Calculated properties

crystal, space group, functional, result
L12 CuNi₃, -, r2SCAN, unit cell volume 42.76 Å³; number of atoms in the cell 4; volume per atom 10.69 Å³
IrLa₂Ni₂, No. 71, PBEsol, cell volume V 190.3 Å³; number of formula units Z 2
Al₄NiRh₅, No. 123, MACE-MPA-0 (machine-learned potential), cell volume V (Z = 1) 134.0 Å³; volume per atom 13.40 Å³
CuGe₂P₃, No. 9, r2SCAN+rVV10, unit-cell volume (24 atoms) 454.6 Å³
PtTa, No. 123, r2SCAN-L, cell volume V (Z = 1) 32.81 Å³
BrClLuS₂Sc, No. 25, rVV10, volume of the conventional unit cell 153.9 Å³; number of formula units Z 1
Tl3TaS4, I-43m, r2SCAN-L, unit cell volume 469.3 Å³; number of formula units Z 2
wurtzite InN, P63mc, PBE+D3(BJ), cell volume 63.84 Å³; number of formula units Z 2
TaPt2Se4Te2, C2/m, PBEsol, conventional cell volume (18 atoms) 420.6 Å³; volume per atom 23.36 Å³
Bi₂O₆PbSn, No. 146, B1WC, "cell volume (hexagonal axes, 30 atoms) 460.3 Å³; volume per atom 15.34 Å³"
N₃Nb₂Ta₄, No. 8, PET-OMat-S (machine-learned potential), conventional cell volume (18 atoms) 244.4 Å³
NbTe₄, No. 124, r2SCAN, unit cell volume 299.7 Å³; number of formula units Z 2
GaOZr₃, No. 63, r2SCAN, unit cell volume 339.0 Å³; number of atoms in the cell 20
Ag₂HgI₄, No. 82, HSE06+D3, conventional cell volume 489.0 Å³; number of formula units Z 2
BO₄P, No. 7, r2SCAN0, conventional cell volume (12 atoms) 123.4 Å³; volume per atom 10.28 Å³
CoGaRh₂, No. 225, r2SCAN, unit-cell volume 209.6 Å³; number of atoms in the cell 16
α-GaN, -, Stillinger-Weber (force field), volume of the unit cell (Z = 2) 45.93 Å³; volume per atom 11.48 Å³
Ag₃AsSe₄, No. 215, SCAN+rVV10, volume of the conventional unit cell 204.6 Å³; number of atoms in the cell 8; volume per atom 25.57 Å³
LiCaAsO4, P31c, r2SCAN, unit-cell volume 530.5 Å³; number of atoms in the cell 42
AlPd₉Sn₂, No. 123, MACE-MPA-0 (machine-learned potential), unit cell volume (Z = 1) 193.9 Å³
BaTe₂Tl₂, No. 166, rev-vdW-DF2, "unit cell volume (hexagonal axes, 15 atoms) 582.0 Å³; volume per atom 38.80 Å³"
RbNaNpF6, P-31c, r2SCAN+U, cell volume (Z = 2) 367.4 Å³; volume per atom 20.41 Å³
BiTl₃, No. 194, r2SCAN, unit cell volume 276.6 Å³; number of formula units Z 2; volume per atom 34.58 Å³
Br₆PbRbTl, No. 149, PBEsol, volume of the conventional unit cell (Z = 1) 354.3 Å³